Calculated properties

trigonal Pd2HfS6 (space group P3m1, No. 156); G₀W₀@r²SCAN; G0W0 Fermi surface complexity factor for electrons: 8; G0W0 electron effective mass along the lightest direction: 0.45 mₑ; G0W0 electron effective mass along the heaviest direction: 2.16 mₑ; assured Fermi surface complexity factor for electrons from G0W0: 7.5; assured electron DOS mass m_de from one-shot GW: 2.33 mₑ